DFT results

| Formula | Space group | Case | Theory | Remark | Electronic specific heat coefficient [mJ/(mol K²)] |
|---|---|---|---|---|---|
| Co2Ir | I4/mcm | - | PBEsol+DMFT | - | 39.60 |
| MoHfFeAl | #99 | - | PBEsol+DMFT | - | 29.404 |
| lanthanum cobalt oxyphosphide (LaCoPO) | #129 | - | PBEsol+DMFT | - | 8.208 |
| Zr3MnAl3Si2 | P-62m | (10-10) surface, 5.7 Å film | PBEsol+DMFT | - | 27.081 |
| V3MoN2 | #156 | - | PBEsol+DMFT | - | 11.694 |
| BaRhBiO6 | #162 | - | PBEsol+DMFT | - | 4.644 |
| CoNi4Cu5 | #12 | - | PBEsol+DMFT | - | 118.8 |
| Ta4Mo(0001) surface | #166 | 9.4 Å film | PBEsol+DMFT | - | 15.490 |
| Zr6FeSe2 | #189 | - | PBEsol+DMFT | - | 20.934 |
| Fe3CoSn8 | P422 | - | PBEsol+DMFT | not the ground state | 151.4 |
| Pd4S | P-421c | +3.6% uniaxial strain along [100] | PBEsol+DMFT | - | 6.310 |
| Mn5C3 | #140 | on the lattice of Mn5B3 | PBEsol+DMFT | - | 82.64 |